- trigonal GaAlP$_{2}$ (P3m1): GGA-PBE conventional cell volume (4 atoms) 84.47 Å³, volume per atom 21.12 Å³
- rhombohedral NbSSe (R3m): rVV10 unit-cell volume (hexagonal axes) 386.5 Å³, number of atoms in the cell 18
- cubic SiSn (F$\bar{4}$3m): r2SCAN meta-GGA unit-cell volume 217.6 Å³, number of formula units Z 4
- monoclinic SrTi$_{3}$O$_{7}$ (Cm): r2SCAN meta-GGA unit cell volume 534.6 Å³, number of atoms in the cell 44
- spinel Zr$_{3}$N$_{4}$: GGA-PBEsol cell volume (56 atoms) 750.0 Å³
- monoclinic Na$_{2}$YBiTe$_{4}$ (P2/m): vdW-DF-C09 volume of the conventional unit cell (8 atoms) 252.8 Å³
- LiNaHgF6 (P312): HISS+SOC cell volume 118.4 Å³, number of formula units Z 1
- Sc5N4 (R-3m): r2SCAN meta-GGA unit-cell volume (hexagonal axes, 27 atoms) 349.1 Å³, volume per atom 12.93 Å³
- Ta3Co2B3 (Cmcm): GGA-PBE unit-cell volume (32 atoms) 354.9 Å³, volume per atom 11.09 Å³
- trigonal Ag$_{3}$In$_{2}$O$_{4}$ (P$\bar{3}$m1): r2SCAN meta-GGA unit cell volume (Z = 1) 136.8 Å³, volume per atom 15.20 Å³
- PtFe (Pm-3m): GGA-PBE (remark: not the ground state) conventional cell volume 28.54 Å³, number of atoms in the cell 2
- hexagonal RbZnP (P6$_{3}$/mmc): r2SCANh unit-cell volume (Z = 2) 156.7 Å³
- tetragonal NpCuNO (P4/nmm): GGA-PBEsol volume of the unit cell 91.34 Å³, number of atoms in the cell 8
- Hf3Se2 (I4/mmm): SCAN+rVV10 unit cell volume 210.2 Å³, number of atoms in the cell 10, volume per atom 21.02 Å³
- cubic SrCaAgAs (F$\bar{4}$3m): r2SCAN meta-GGA volume of the unit cell (Z = 4) 417.3 Å³
- rhombohedral K$_{4}$BeSb$_{2}$ (R$\bar{3}$m): r2SCAN+rVV10 cell volume (hexagonal axes, Z = 3) 833.9 Å³, volume per atom 39.71 Å³
- orthorhombic Ni$_{11}$NbO$_{8}$(BO$_{3}$)$_{4}$ (Pmc2$_{1}$): r2SCAN+U unit cell volume (Z = 2) 680.4 Å³
- cubic Mg$_{2}$Ir$_{6}$B (Fm$\bar{3}$m): r2SCAN meta-GGA unit cell volume 502.2 Å³, number of formula units Z 4
- rhombohedral InSc$_{3}$SeTe$_{5}$ (R3m): rVV10 unit cell volume (hexagonal axes, Z = 3) 905.2 Å³
- trigonal Re$_{2}$Cr (P$\bar{3}$m1): GGA-PBE unit cell volume 42.28 Å³, number of atoms in the cell 3
- trigonal Mg$_{3}$O$_{2}$S (P$\bar{3}$m1): WC unit cell volume (Z = 1) 72.74 Å³
- tetragonal Y$_{4}$InSeS$_{2}$ (I$\bar{4}$m2): HSE06 hybrid DFT unit cell volume (Z = 2) 383.9 Å³
- smithsonite (ZnCO3) (R-3c): r2SCAN+rVV10 unit cell volume (hexagonal axes) 276.9 Å³, number of formula units Z 6
- hexagonal Ta$_{2}$VN$_{3}$ (P$\bar{6}$2m): GGA-PBE volume of the unit cell 65.92 Å³, number of atoms in the cell 6, volume per atom 10.99 Å³
- monoclinic La$_{16}$Si$_{23}$CO$_{72}$ (Cm): r2SCAN meta-GGA unit cell volume (224 atoms) 3212 Å³
- rhombohedral Ta$_{2}$MoCo$_{9}$ (R3m): GGA-PBEsol unit cell volume (hexagonal axes) 409.0 Å³, number of atoms in the cell 36, volume per atom 11.36 Å³
- monoclinic AgPbAsS$_{3}$ (P2$_{1}$/c): r2SCAN meta-GGA cell volume V (Z = 4) 568.1 Å³
- monoclinic PaOBr$_{3}$ (C2/m): r2SCAN+rVV10 volume of the unit cell 575.0 Å³, number of formula units Z 4
- trigonal RuIr$_{2}$Co$_{2}$ (P$\bar{3}$m1): SevenNet-l3i5 (machine-learned potential) unit-cell volume 65.39 Å³, number of formula units Z 1
- trigonal Ba$_{3}$P$_{6}$O$_{6}$N$_{8}$ (P$\bar{3}$): r2SCAN0 conventional cell volume (Z = 1) 297.8 Å³
- rhombohedral Ir$_{4}$Bi$_{4}$Se$_{3}$S (R3): r2SCAN meta-GGA cell volume (hexagonal axes, 36 atoms) 752.7 Å³, volume per atom 20.91 Å³
- Al2SiGeP2 (Cm): MACE-MPA-0 (machine-learned potential) unit cell volume 256.3 Å³, number of atoms in the cell 12